First-principles data

Compound; Space group; Theory; Total magnetization per formula unit [Bohr magnetons]
LaFeGa2; Cmcm; DFT (r2SCAN); 0.00